{"compound": "triclinic K5Na3Mo4O16", "space_group": "P1", "system": "excess electron self-trapped as a small polaron", "method": "r²SCAN", "self-trapping energy E_ST [eV]": 1.06, "trap level below the conduction band edge [eV]": 2.32, "structural distortion energy ΔE_dist [eV]": 1.26}
{"compound": "BaHfN2", "space_group": "P4/nmm", "system": "self-trapped hole", "method": "r²SCAN", "remark": "no self-trapped carrier was found", "self-trapping energy E_ST [eV]": 0.00}
{"compound": "monoclinic Zr5Ti7O24", "space_group": "Pc", "system": "self-trapped hole polaron", "method": "r²SCAN", "self-trapping energy E_ST [eV]": 0.58, "E_t − E_v [eV]": 1.55, "structural distortion energy ΔE_dist [eV]": 0.97, "activation energy for hopping [eV]": 0.22}
{"compound": "NaLaGa4S8", "space_group": "Fddd", "system": "self-trapped electron", "method": "r²SCAN", "remark": "no self-trapped carrier was found", "self-trapping energy E_ST [eV]": 0.00}
{"compound": "monoclinic AgSnO(PO4)", "space_group": "C2/c", "system": "self-trapped hole polaron", "method": "r²SCAN", "self-trapping energy E_ST [eV]": 0.87, "E_t − E_v [eV]": 1.90, "structural distortion energy ΔE_dist [eV]": 1.03, "activation energy for hopping [eV]": 0.35}
{"compound": "orthorhombic dicalcium germanide", "system": "excess electron self-trapped as a small polaron", "method": "r²SCAN", "remark": "no self-trapped carrier was found", "self-trapping energy E_ST [eV]": 0.00}
{"compound": "monoclinic PtP2S6", "space_group": "C2", "system": "self-trapped hole polaron", "method": "r2SCAN+rVV10", "remark": "no self-trapped carrier was found", "self-trapping energy E_ST [eV]": 0.00}
{"compound": "magnesite (magnesium carbonate)", "system": "excess electron self-trapped as a small polaron", "method": "r²SCAN", "self-trapping energy E_ST [eV]": 1.32, "trap level below the conduction band edge [eV]": 3.68, "structural distortion energy ΔE_dist [eV]": 2.36, "activation energy for hopping [eV]": 0.73}
{"compound": "stannite Cu2BeSnS4", "system": "self-trapped hole polaron", "method": "r²SCAN", "remark": "no self-trapped carrier was found", "self-trapping energy E_ST [eV]": 0.00}
{"compound": "orthorhombic Ba2YGaTe5", "space_group": "Cmc21", "system": "excess electron self-trapped as a small polaron", "method": "r2SCAN+rVV10", "remark": "no self-trapped carrier was found", "self-trapping energy E_ST [eV]": 0.00}
{"compound": "tetragonal Ag2CdSiTe4", "space_group": "I-42m", "system": "self-trapped hole polaron", "method": "r2SCAN+rVV10", "remark": "no self-trapped carrier was found", "self-trapping energy E_ST [eV]": 0.00}
{"compound": "MgCd3O4", "space_group": "Pmmm", "system": "self-trapped electron", "method": "r²SCAN", "remark": "no self-trapped carrier was found", "self-trapping energy E_ST [eV]": 0.00}
{"compound": "Sr3Mg2Cu2As4", "space_group": "P-3m1", "system": "self-trapped electron", "method": "r²SCAN", "remark": "no self-trapped carrier was found", "self-trapping energy E_ST [eV]": 0.00}
{"compound": "Ag2MgSiTe4", "space_group": "I-42m", "system": "self-trapped electron", "method": "r2SCAN+rVV10", "remark": "no self-trapped carrier was found", "self-trapping energy E_ST [eV]": 0.00}
{"compound": "monoclinic ordered In0.75Ga0.25N", "space_group": "Cm", "system": "self-trapped hole polaron", "method": "r²SCAN", "remark": "no self-trapped carrier was found", "self-trapping energy E_ST [eV]": 0.00}
{"compound": "pyrite-type ruthenium(IV) sulfide", "system": "excess electron self-trapped as a small polaron", "method": "r²SCAN", "remark": "no self-trapped carrier was found", "self-trapping energy E_ST [eV]": 0.00}
{"compound": "beta-Ca3Al2N4", "system": "excess electron self-trapped as a small polaron", "method": "r²SCAN", "remark": "no self-trapped carrier was found", "self-trapping energy E_ST [eV]": 0.00}
{"compound": "chalcopyrite In0.5Al0.5As", "system": "self-trapped hole polaron", "method": "r2SCAN+rVV10", "remark": "no self-trapped carrier was found", "self-trapping energy E_ST [eV]": 0.00}
{"compound": "Ba2Ge2Te5", "space_group": "Pna21", "system": "self-trapped hole", "method": "r2SCAN+rVV10", "remark": "no self-trapped carrier was found", "self-trapping energy E_ST [eV]": 0.00}
{"compound": "kesterite-type copper zinc tin sulphide", "system": "excess electron self-trapped as a small polaron", "method": "r²SCAN", "remark": "no self-trapped carrier was found", "self-trapping energy E_ST [eV]": 0.00}
{"compound": "monoclinic lithium metahafnate", "space_group": "C2/c", "system": "self-trapped hole polaron", "method": "r²SCAN", "self-trapping energy E_ST [eV]": 0.77, "E_t − E_v [eV]": 2.37, "structural distortion energy ΔE_dist [eV]": 1.60}
{"compound": "hexagonal In3PO4", "space_group": "P63", "system": "self-trapped hole polaron", "method": "r²SCAN", "remark": "no self-trapped carrier was found", "self-trapping energy E_ST [eV]": 0.00}
{"compound": "ferroelectric orthorhombic zirconium(IV) oxide", "system": "excess electron self-trapped as a small polaron", "method": "r²SCAN", "self-trapping energy E_ST [eV]": 0.28, "trap level below the conduction band edge [eV]": 0.97, "structural distortion energy ΔE_dist [eV]": 0.69, "activation energy for hopping [eV]": 0.06}
{"compound": "monoclinic Sr2Ge2Se5", "space_group": "P21/c", "system": "excess electron self-trapped as a small polaron", "method": "r2SCAN+rVV10", "remark": "no self-trapped carrier was found", "self-trapping energy E_ST [eV]": 0.00}
{"compound": "WZ indium monophosphide", "system": "excess electron self-trapped as a small polaron", "method": "r2SCAN+rVV10", "remark": "no self-trapped carrier was found", "self-trapping energy E_ST [eV]": 0.00}
{"compound": "monoclinic hafnium trisulphide", "space_group": "P21/m", "system": "excess electron self-trapped as a small polaron", "method": "r2SCAN+rVV10", "self-trapping energy E_ST [eV]": 0.04, "trap level below the conduction band edge [eV]": 0.95, "structural distortion energy ΔE_dist [eV]": 0.91}
{"compound": "red lead (Pb3O4)", "system": "excess electron self-trapped as a small polaron", "method": "r²SCAN", "remark": "no self-trapped carrier was found", "self-trapping energy E_ST [eV]": 0.00}
{"compound": "tetradymite-type Sb2Te2Se", "space_group": "R-3m", "system": "self-trapped hole polaron", "method": "r2SCAN+rVV10", "remark": "no self-trapped carrier was found", "self-trapping energy E_ST [eV]": 0.00}
{"compound": "Sr3BiN", "space_group": "Pm-3m", "system": "self-trapped electron", "method": "r2SCAN+rVV10", "remark": "no self-trapped carrier was found", "self-trapping energy E_ST [eV]": 0.00}
{"compound": "monoclinic AsP5", "space_group": "Cm", "system": "self-trapped hole polaron", "method": "r2SCAN+rVV10", "remark": "no self-trapped carrier was found", "self-trapping energy E_ST [eV]": 0.00}
{"compound": "LaCuSe2", "space_group": "P21/c", "system": "self-trapped hole", "method": "r²SCAN", "remark": "no self-trapped carrier was found", "self-trapping energy E_ST [eV]": 0.00}
{"compound": "orthorhombic BaMgTe2", "space_group": "Pnma", "system": "self-trapped hole polaron", "method": "r2SCAN+rVV10", "self-trapping energy E_ST [eV]": 0.23}